formula & space group & theory & result \\
\hline
Ac$_3$MnGa$_2$O$_9$ & C2/m & r2SCAN+U shifted to the HSE06 gap & calculated absorption onset relative to the band gap 0.49 eV; direct absorption onset at α = 10 μm⁻¹ 4.75 eV; α$_{direct}$ at λ = 589 nm 0.00 per μm; η$_{max}$ of an ideal 0.5 μm thick solar cell (direct transitions only) 7.9 % \\
W2MoS6 & P-6m2 & r2SCAN+rVV10 shifted to the HSE06 gap & calculated absorption onset relative to the band gap 0.72 eV; direct absorption onset at α = 10 μm⁻¹ 2.31 eV; α$_{direct}$ at λ = 589 nm 0.37 per μm; η$_{max}$ of an ideal 0.5 μm thick solar cell (direct transitions only) 13.1 % \\
In$_6$IrO$_{12}$ & R-3 & r2SCAN shifted to the HSE06 gap & calculated absorption onset relative to the band gap 0.07 eV; direct absorption onset at α = 10 μm⁻¹ 2.20 eV; α$_{direct}$ at λ = 589 nm 7.2 per μm; η$_{max}$ of an ideal 0.5 μm thick solar cell (direct transitions only) 21.7 % \\
CeY2NpO8 & Pmmm & r2SCAN shifted to the HSE06 gap & calculated absorption onset relative to the band gap 0.00 eV; direct absorption onset at α = 10 μm⁻¹ 2.21 eV; α$_{direct}$ at λ = 589 nm 0.00 per μm; η$_{max}$ of an ideal 0.5 μm thick solar cell (direct transitions only) 16.1 % \\
TlPdScCl$_6$ & P312 & r2SCAN+rVV10 shifted to the HSE06 gap & calculated absorption onset relative to the band gap 0.10 eV; direct absorption onset at α = 10 μm⁻¹ 3.31 eV; α$_{direct}$ at λ = 589 nm 0.00 per μm; η$_{max}$ of an ideal 0.5 μm thick solar cell (direct transitions only) 8.4 % \\
monoclinic Tl2Au2UTe4 & C2/m & r2SCAN+rVV10 shifted to the HSE06 gap & calculated absorption onset relative to the band gap 0.42 eV; direct absorption onset at α = 10 μm⁻¹ 1.75 eV; α$_{direct}$ at λ = 589 nm 21 per μm; η$_{max}$ of an ideal 0.5 μm thick solar cell (direct transitions only) 19.0 % \\
Fe(SeO$_3$)$_2$ & P2$_1$/c & r2SCAN+U shifted to the HSE06 gap & calculated absorption onset relative to the band gap 0.24 eV; direct absorption onset at α = 10 μm⁻¹ 1.44 eV; α$_{direct}$ at λ = 589 nm 16 per μm; η$_{max}$ of an ideal 0.5 μm thick solar cell (direct transitions only) 26.0 % \\
U$_2$CmO$_6$ & Cc & r2SCAN+U shifted to the HSE06 gap & calculated absorption onset relative to the band gap 0.16 eV; direct absorption onset at α = 10 μm⁻¹ 2.83 eV; α$_{direct}$ at λ = 589 nm 4.1 per μm; η$_{max}$ of an ideal 0.5 μm thick solar cell (direct transitions only) 23.7 % \\
CuMnP$_2$O$_7$ & C2 & r2SCAN+U shifted to the HSE06 gap & calculated absorption onset relative to the band gap 0.04 eV; direct absorption onset at α = 10 μm⁻¹ 2.21 eV; α$_{direct}$ at λ = 589 nm 0.00 per μm; η$_{max}$ of an ideal 0.5 μm thick solar cell (direct transitions only) 12.6 % \\
Tl$_2$Y$_2$Te$_3$S & P3m1 & r2SCAN+rVV10 shifted to the HSE06 gap & calculated absorption onset relative to the band gap 1.40 eV; direct absorption onset at α = 10 μm⁻¹ 2.89 eV; α$_{direct}$ at λ = 589 nm 0.00 per μm; η$_{max}$ of an ideal 0.5 μm thick solar cell (direct transitions only) 4.0 % \\
AuAsSe$_4$ & P-1 & r2SCAN+rVV10 shifted to the HSE06 gap & calculated absorption onset relative to the band gap 0.25 eV; direct absorption onset at α = 10 μm⁻¹ 2.04 eV; α$_{direct}$ at λ = 589 nm 12 per μm; η$_{max}$ of an ideal 0.5 μm thick solar cell (direct transitions only) 22.8 % \\
RbAg$_2$VCl$_8$ & P-1 & r2SCAN+rVV10 shifted to the HSE06 gap & calculated absorption onset relative to the band gap 0.05 eV; direct absorption onset at α = 10 μm⁻¹ 0.72 eV; α$_{direct}$ at λ = 589 nm 11 per μm; η$_{max}$ of an ideal 0.5 μm thick solar cell (direct transitions only) 21.3 % \\
Ba2Ag2USe5 & C2/m & r2SCAN+rVV10 shifted to the HSE06 gap & calculated absorption onset relative to the band gap 0.38 eV; direct absorption onset at α = 10 μm⁻¹ 2.94 eV; α$_{direct}$ at λ = 589 nm 0.00 per μm; η$_{max}$ of an ideal 0.5 μm thick solar cell (direct transitions only) 12.3 % \\
K$_2$Na$_2$IrO$_4$ & P2$_1$/c & r2SCAN shifted to the HSE06 gap & calculated absorption onset relative to the band gap 0.01 eV; α$_{direct}$ at λ = 589 nm 0.00 per μm; η$_{max}$ of an ideal 0.5 μm thick solar cell (direct transitions only) 7.2 % \\
Mg$_2$RuO$_4$ & P4$_1$22 & r2SCAN shifted to the HSE06 gap & calculated absorption onset relative to the band gap 0.02 eV; direct absorption onset at α = 10 μm⁻¹ 1.18 eV; α$_{direct}$ at λ = 589 nm 3.6 per μm; η$_{max}$ of an ideal 0.5 μm thick solar cell (direct transitions only) 32.0 % \\
LaZnSbO & R-3m & r2SCAN shifted to the HSE06 gap & calculated absorption onset relative to the band gap 0.59 eV; direct absorption onset at α = 10 μm⁻¹ 2.26 eV; α$_{direct}$ at λ = 589 nm 2.9 per μm; η$_{max}$ of an ideal 0.5 μm thick solar cell (direct transitions only) 17.2 % \\
GaPSe$_4$ & C222$_1$ & r2SCAN+rVV10 shifted to the HSE06 gap & calculated absorption onset relative to the band gap 0.58 eV; direct absorption onset at α = 10 μm⁻¹ 2.96 eV; α$_{direct}$ at λ = 589 nm 0.00 per μm; η$_{max}$ of an ideal 0.5 μm thick solar cell (direct transitions only) 9.0 % \\
CsNiHfS$_3$ & P-1 & r2SCAN shifted to the HSE06 gap & calculated absorption onset relative to the band gap 0.02 eV; direct absorption onset at α = 10 μm⁻¹ 1.71 eV; α$_{direct}$ at λ = 589 nm 11 per μm; η$_{max}$ of an ideal 0.5 μm thick solar cell (direct transitions only) 30.2 % \\
monoclinic K2Cr2USe6 & C2/m & r2SCAN+rVV10 shifted to the HSE06 gap & calculated absorption onset relative to the band gap 0.31 eV; direct absorption onset at α = 10 μm⁻¹ 2.65 eV; α$_{direct}$ at λ = 589 nm 3.0 per μm; η$_{max}$ of an ideal 0.5 μm thick solar cell (direct transitions only) 19.8 % \\
PbAlSbO$_6$ & P-31c & r2SCAN shifted to the HSE06 gap & calculated absorption onset relative to the band gap 0.13 eV; direct absorption onset at α = 10 μm⁻¹ 4.18 eV; α$_{direct}$ at λ = 589 nm 1.3 per μm; η$_{max}$ of an ideal 0.5 μm thick solar cell (direct transitions only) 18.7 % \\
C$_6$H$_8$CuIN$_2$ & P2$_1$/c & r2SCAN+rVV10 shifted to the HSE06 gap & calculated absorption onset relative to the band gap 0.55 eV; direct absorption onset at α = 10 μm⁻¹ 3.02 eV; α$_{direct}$ at λ = 589 nm 0.00 per μm; η$_{max}$ of an ideal 0.5 μm thick solar cell (direct transitions only) 11.2 % \\
RbLuGeS$_3$ & P2$_1$/m & r2SCAN+rVV10 shifted to the HSE06 gap & calculated absorption onset relative to the band gap 0.12 eV; direct absorption onset at α = 10 μm⁻¹ 2.61 eV; α$_{direct}$ at λ = 589 nm 4.4 per μm; η$_{max}$ of an ideal 0.5 μm thick solar cell (direct transitions only) 22.6 % \\
RbKPbS$_2$ & C2/m & r2SCAN+rVV10 shifted to the HSE06 gap & calculated absorption onset relative to the band gap 0.32 eV; direct absorption onset at α = 10 μm⁻¹ 3.40 eV; α$_{direct}$ at λ = 589 nm 4.2 per μm; η$_{max}$ of an ideal 0.5 μm thick solar cell (direct transitions only) 19.3 % \\
LaP$_2$ & Cc & r2SCAN shifted to the HSE06 gap & calculated absorption onset relative to the band gap 0.39 eV; direct absorption onset at α = 10 μm⁻¹ 1.82 eV; α$_{direct}$ at λ = 589 nm 22 per μm; η$_{max}$ of an ideal 0.5 μm thick solar cell (direct transitions only) 21.6 % \\